Computed values

formula	symmetry	theory	remark	result
TiY4F16	P-1	r2SCAN+rVV10	-	net moment per formula unit 0.00 μB
Ga5Ni7Nb2	P-3m1	r2SCAN	-	magnetic moment 0.00 μB per formula unit
RuSr2O5	P4/nmm	r2SCAN	-	magnetic moment 0.00 μB per formula unit
Ge4Se3S	P-1	r2SCAN+D4	-	magnetic moment per formula unit 0.00 μB
NiAg6Cl12	R-3	r2SCAN+U+rVV10	-	magnetic moment 1.72 μB/formula unit
PtTl2	I4/mcm	PBEsol	-	total magnetic moment 0.00 μB per formula unit
MnPSe3	C2/m	LDA	other calculations of this phase find no net moment	total spin moment 4.62 μB/formula unit
CrSc3Mg2S8	R-3m	r2SCAN	-	total magnetic moment per formula unit 0.00 μB
Al2CuCo2	I4/mmm	vdW-DF2	another spin order may be lower	magnetic moment per formula unit 2.38 μB
Gd2Hg	Pnma	r2SCAN+rVV10	-	magnetic moment 0.00 μB/formula unit
CoPtNi	P4/nmm	PBEsol	another spin order may be lower	net magnetic moment 2.66 μB per formula unit
AlHg2AgTe4	I-4	r2SCAN	-	magnetic moment 0.00 μB per formula unit
Co8WTaTi2	P3m1	LDA	another spin order may be lower	net moment 3.41 μB per formula unit
CuGd2O4	I4/mmm	N12	other calculations of this phase find no net moment	net magnetic moment per formula unit 14.00 μB
SnRh4Ti4Sb3	P-43m	r2SCAN	-	net moment 0.00 μB per formula unit
Pd2Th	I4/mmm	r2SCAN+rVV10	-	net moment 0.00 μB per formula unit
Tl3La2CeSe6	C2/m	r2SCAN+rVV10	-	net moment 1.00 μB/formula unit
CdS2O3·2H2O	P21/c	r2SCAN+rVV10	-	magnetic moment 0.00 μB per formula unit
LiMg6CrO8	P4/mmm	PBEsol+U	other calculations of this phase find no net moment	net moment 3.00 μB per formula unit
CoBa3O5	I4/mcm	r2SCAN+U	-	net magnetic moment 0.00 μB/formula unit
Re2V2S3Te5	P3m1	rVV10	doubtful; another spin order may be lower	magnetic moment 2.02 μB/formula unit
Ba5ZnAl5	P-6m2	r2SCAN	-	total spin moment 0.00 μB per formula unit
NiCd3S4	Amm2	PBEsol	another spin order may be lower	total magnetic moment 1.86 μB/formula unit
CoTaP	Pnma	PBE	-	net moment 0.00 μB/formula unit